Y2TeSe2 (Immm), vacancy on the Te sublattice (V_{Te})
functional: r²SCAN+rVV10 with HSE06 band edges
remark: further charges may be stable
N_unpaired (q = +2): 0.00
N_unpaired (q = +1): 1
N_unpaired (q = 0): 0.00

InAl3P4 (Cm), Mg substituting for Al (site 3 of 3), 1 in 18
functional: r²SCAN
lattice parameter along the a axis: 14.65 Å
lattice constant b: 3.938 Å
c-axis length: 6.849 Å
mean dopant–neighbour distance over the 4 closest atoms: 2.515 Å
atomic volume change ΔΩ/Ω_0: 0.651 %

SnMgCu2Te4 (I-42m)
functional: r²SCAN+rVV10 shifted to the HSE06 gap
refractive index extrapolated to infinite wavelength: 3.21
high-frequency dielectric constant ε_∞: 10.3
n(589 nm): 2.87
Δn (long-wavelength limit): 0.193
birefringence Δn at 589 nm: 0.287
direct-transition absorption onset at α = 1 × 10⁴ cm⁻¹: 0.96 eV

C12H32Se2Si4 (P-1)
functional: r²SCAN+rVV10
electron effective mass at 28° from [01−1]: 0.91 m0
conduction-band effective mass at 5° from the a axis: 1.6 m0
effective electron mass at 19° to the ab-plane normal: 2.2 m0

Ga2In2S3Se (Cm), ultrathin sheet, 2L
functional: SevenNet-0+D3(BJ) (machine-learned potential)
cleavage energy E_cl: 0.30 J/m²

IrRb3F7 (Cm)
functional: r²SCAN
occupation n_4p per Rb atom: 6.0
DOS-weighted average of E − E_VBM over occupied Rb 4p states: -9.40 eV
occupation n_5d per Ir atom: 6.4
DOS-weighted average of E − E_VBM over occupied Ir 5d states: -3.23 eV
occupation n_2p per F atom: 5.6
DOS-weighted average of E − E_VBM over occupied F 2p states: -4.03 eV

Pt6CoFe5 (Immm)
functional: PET-OMat-S (machine-learned potential)
softest optical mode frequency at q = 0 (negative if unstable): 80.40 1/cm

Cu5LaBa2S6 (C2/m)
functional: r²SCAN
elastic constant C11: 76.9 GPa
elastic constant C12: 40.4 GPa
elastic constant C13: 35.7 GPa
elastic constant C22: 124 GPa
elastic constant C23: 32.1 GPa
elastic constant C33: 109 GPa